Calculated properties

Within r²SCAN, cubic Rh3Sb [Pm-3m, cubic] is found to have a V/N of 15.1 Å³ per atom.
Within r²SCAN, orthorhombic Ti4AuC2 [Cmcm, orthorhombic] is found to have a modulus of elasticity in shear of 107 GPa, a Young's modulus of elasticity of 270 GPa, a Poisson ratio of 0.26, a ρ of 7.32 g/cc, a modulus of hydrostatic compression of 191 GPa and an elastic anisotropy (universal index) of 0.18.